Simulation summary

[r2SCAN] AgPd(BF4)F2 [P1]: largest component of the Pockels tensor = 32.9 pm/V, maximum n³r = 206 pm/V, maximum electro-optic figure of merit n³r/ε (ε along the field) = 31.8 pm/V
[r²SCAN and r²SCAN+rVV10] Au2GeS3 [Cmc2_1]: largest component of the Pockels tensor = 2.19 pm/V, maximum n³r = 43.6 pm/V, maximum electro-optic figure of merit n³r/ε (ε along the field) = 4.88 pm/V
[r²SCAN and r²SCAN+rVV10] AgCuAl2Te4 [I-42m]: largest component of the Pockels tensor = 2.70 pm/V, maximum n³r = 63.1 pm/V, maximum electro-optic figure of merit n³r/ε (ε along the field) = 6.39 pm/V
[r²SCAN and r²SCAN+rVV10] HgCd2SeS2 [Cmc2_1]: largest component of the Pockels tensor = 8.24 pm/V, maximum n³r = 149 pm/V, maximum electro-optic figure of merit n³r/ε (ε along the field) = 11.2 pm/V
[r2SCAN] Cu3VSeS3 [R3m]: largest component of the Pockels tensor = 0.51 pm/V, maximum n³r = 9.66 pm/V, maximum electro-optic figure of merit n³r/ε (ε along the field) = 1.30 pm/V
[r2SCAN] CdZnSeS [P3m1]: largest component of the Pockels tensor = 3.05 pm/V, maximum n³r = 44.3 pm/V, maximum electro-optic figure of merit n³r/ε (ε along the field) = 4.71 pm/V
[r2SCAN] Cu3TaSe2S2 [Cmm2]: largest component of the Pockels tensor = 0.88 pm/V, maximum n³r = 13.8 pm/V, maximum electro-optic figure of merit n³r/ε (ε along the field) = 2.12 pm/V
[r2SCAN] Ba3Sc2TeO9 [P6_3mc]: largest component of the Pockels tensor = 1.10 pm/V, maximum n³r = 8.77 pm/V, maximum electro-optic figure of merit n³r/ε (ε along the field) = 0.38 pm/V